Simulation summary

Crystal & Symmetry & Case & Functional & Remark & Result \\
\hline
NiCrTe₂ & P2₁/c & - & r²SCAN+rVV10 & - & interlayer sliding barrier 4.07 meV Å⁻²; sliding energy barrier (higher value if there are two interlayer gaps) 4.07 meV Å⁻² \\
C₁₄H₁₄O₂S₂ & P-1 & - & r²SCAN+rVV10 & - & CBM effective mass 7.20 mₑ \\
α-Ge₃N₄ & - & electron self-trapping & r2SCAN & no self-trapped carrier was found & self-trapping energy 0.00 eV \\
Sr₃Sc₂O₇ & I4/mmm & - & r2SCAN & - & volume per atom 14.5 A^3/atom \\
c-BN & - & V(B)–V(N) complex & HSE06 & - & (-1/-2) level relative to the valence band maximum 2.90 eV; (-1/-2) level's depth below the conduction band minimum 2.89 eV \\
Ag₂VPO₆ & C2/m & - & MS0 & - & theoretical band-gap energy 2.04 eV \\
beta-Ga₂O₃ & - & Fe(Ga)–Liᵢ complex & r2SCAN & - & (+2/+1) level relative to the valence band maximum 0.18 eV; (+1/0) level relative to the valence band maximum 2.53 eV \\
Li₂ZnBr₄ & P-42m & - & PBEsol & - & CBM effective mass 0.35 mₑ \\
Au3Cu2 & R-3m & - & PBEsol & - & volume per atom 15.0 A^3/atom \\
fcc rhodium(111) covered by cubic LaMg₂(111) & - & - & r²SCAN+rVV10 & - & work of separation (WoS) 3.94 J/m^2; minimum interfacial distance 2.37 Å; work function difference (LaMg₂ minus Rh) -2.11 eV \\
BaCaGe & P4/nmm & at T = 600 K & r2SCAN & - & phonon frequency below which 50% of the heat is carried for a grain size of 100 nm 67 cm⁻¹; phonon frequency below which 90% of the heat is carried for a grain size of 100 nm 184 cm⁻¹ \\
Sn₄GeSi₇ & Cm & V(Si)⁰ (site 2 of 7), 36-atom host supercell & HSE06 & - & electronic density of states near the Fermi level (within about 0.4 eV) 0.127 states/eV per atom \\
Sr2Zn2Si & C2/m & - & r2SCAN & - & elastic constant C11 66.2 GPa; elastic constant C12 22.3 GPa; elastic constant C13 24.3 GPa; elastic constant C22 85.0 GPa; elastic constant C23 21.1 GPa; elastic constant C33 75.2 GPa \\
Sr3N2 & C2/m & - & r2SCAN & - & mean Sr Bader volume 19.7 Å^3; mean N Bader volume 23.7 Å^3 \\
zincite (ZnO) & - & Cl(O)–V(Zn) complex & HSE06 & - & association energy (p-type limit, EF = Ev, > 0 is attractive) 0.96 eV; association energy (EF = Ev + Eg/2, > 0 is attractive) 1.95 eV; association energy (n-type limit, EF = Ec, > 0 is attractive) 1.95 eV; association energy (neutral defects, > 0 is attractive) 3.42 eV \\
CeAg3Cl8 & R-3m & - & r²SCAN+rVV10 & - & 4d-projected electron count per Ag site in the occupied bands 9.8; occupied Ag 4d band center relative to the Fermi level -2.48 eV; 5d-projected electron count per Ce site in the occupied bands 1.9; 4f-projected electron count per Ce site in the occupied bands 1.0; occupied Ce 4f band center relative to the Fermi level -1.82 eV; 3p-projected electron count per Cl site in the occupied bands 5.4 \\